At the r2SCAN meta-GGA level, Na2NpPuN4 (space group #10) shows an E_f of -1.1 eV/atom.

According to r2SCAN meta-GGA, Mg2TiSnO6 (space group #146) has an E_hull of 30 meV atom⁻¹, a cohesion energy of 5.59 eV/atom, a calculated density of 4.86 g/cm³ and a SOC-corrected formation energy of -2.747 eV/atom.

According to r2SCAN meta-GGA, Ba3LaO4 (space group #31) has an average QTAIM atomic volume of Ba of 30.8 Å3, an average QTAIM atomic volume of La of 23.1 Å3 and an average QTAIM atomic volume of O of 19.3 Å3.

According to B1WC, Ba2SnTe3 (space group #15) has a calculated smallest direct gap of 2.549 eV.

According to r2SCAN meta-GGA, MgFe2B4 (space group Immm) has a d ln M/d ln V of 1.48 and a B of 193 GPa.

At the r2SCAN meta-GGA level, the (001) surface of Hf2Cr2C3 (space group C2/m) (ending in Cr over C) shows an isotropic surface stress f (tensile positive) of 0.7 N/m.

According to r2SCAN with HSE06 band edges, a chromium antisite on the gallium site in RbGaCr2O8 (space group #12) (remark: further charges may be stable) has a FWHM at 300 K of the luminescence from electron capture by a centre of charge +1 of 0.58 eV.

At the PBEsol+D3(BJ)+SOC level, B8 BaO (-2.4% strain applied along the [1-100] axis) shows a lowest Γ-point phonon frequency excluding acoustic modes (imaginary reported as negative) of 87.46 1/cm.

At the r2SCAN meta-GGA level, Ca5SeS4 (space group #12) (T = 300 K) shows a third-order force as a percentage of the second-order force for classical thermal displacements of 17, a percentage contribution of four-phonon processes to the scattering of heat-carrying phonons of 10 and a coherences' conductivity κ_C as a percentage of total lattice thermal conductivity of 3.

At the r2SCAN + spin-orbit coupling level, electrons in the conduction band of BaScSe2F (space group #123) shows a Seebeck coefficient α for a doping density of 1e+18/cm³ at 300 K of -419 μV K⁻¹, a Seebeck coefficient α for a doping density of 1e+19/cm³ at 300 K of -228 μV K⁻¹, a Seebeck coefficient α for a doping density of 1e+20/cm³ at 300 K of -80 μV K⁻¹ and a Seebeck coefficient α for a doping density of 1e+21/cm³ at 300 K of -24 μV K⁻¹.

According to r2SCAN shifted to the HSE06 gap, Na6PoO6 (space group R-3) has an absorption threshold for vertical transitions at α = 1 μm⁻¹ of 3.14 eV, a calculated energy difference ΔE (absorption onset minus band gap) of 0.36 eV, an absorption threshold for vertical transitions at α = 10 μm⁻¹ of 3.54 eV, a 589 nm absorption coefficient due to k-conserving transitions of 0.00 per μm and a maximum theoretical PV efficiency for a 0.5-micrometer-thick absorber (direct absorption only) of 3.2 %.

At the r2SCAN+U shifted to the HSE06 gap level, V5O6(BO3) (space group Cmc21) shows an index of refraction for a-polarized light (589 nm) of 2.15, a refractive index n along [010] at λ = 589 nm of 2.14 and a refractive index along the c axis at 589 nm of 2.07.

According to r2SCAN meta-GGA, tau-Co20Al3B6 has an elastic stiffness constant C11 of 333 GPa, an elastic stiffness constant C12 of 168 GPa and an elastic stiffness constant C44 of 131 GPa.

At the r2SCAN meta-GGA level, Rb2MnBr4 (space group #139) (remark: not the ground state) shows a highest spin magnetic moment among all atomic sites of 4.625 μB.

According to r2SCAN+rVV10, NbPtSTe3 (space group #156) has a volume of 26 A^3/atom.

According to DFT (PBEsol), CuBC4N4 (space group #215) ((111) in-plane biaxial strain of +2.4%, no out-of-plane cell relaxation) has a lowest Γ-point phonon frequency excluding acoustic modes (imaginary reported as negative) of 111.1 1/cm, an average high-frequency dielectric constant of 3.151, a n_avg (long-wavelength limit, mean over directions) of 1.775 and a linear birefringence (e-ray index minus o-ray index) of -0.010.